DFT results

compound	functional	remark	valence offset (film less substrate) [eV]	conduction offset (film less substrate) [eV]
Ga2AsP (001) [zincblende (100)]/NaInS2 (10-14) heterointerface	r2SCAN+rVV10 with HSE06 band edges	-	2.11	1.07
CaO (100)/Ga2AsP (001) [zincblende (100)] heterointerface	r2SCAN+rVV10 with HSE06 band edges	-	-3.15	0.403
La2Hf2O7 (110)/cubic GeTe (110) heterointerface	r2SCAN+rVV10 with HSE06 band edges	-	-3.27	2.35
Te (10-10)/GdNbO4 (010) heterointerface	r2SCAN+rVV10 with HSE06 band edges	4f levels left out	3.68	-1.09
AlInP2 (001) [zincblende (100)]/BeTe (100) heterointerface, lattice match 2	hybrid DFT (HSE06)	not checked against measurements	-0.86	-1.05
Si3Ge (110) [diamond structure (100)]/KZnF3 (100) heterointerface	r2SCAN+rVV10 with HSE06 band edges	-	2.99	-2.56
NaLuS2 (10-14)/KLuS2 (10-11) heterointerface, lattice match 2	r2SCAN+rVV10 with HSE06 band edges	-	-0.148	-0.182
Cs2HgO2 (001)/SnO2 (100) heterointerface	r2SCAN+rVV10 with HSE06 band edges	-	2.59	3.14